Simulation summary

Crystal  Symmetry  Theory  IPA birefringence Δn(0) in the static limit  Long-wavelength refractive index (IPA)
cubic perovskite barium zirconate  -  r²SCAN with independent particles and HSE06's gap, at long wavelengths  0.000  2.03
orthorhombic lanthanum indate  Pnma, #62  r²SCAN+rVV10 with independent particles and HSE06's gap, at long wavelengths  0.030  2.05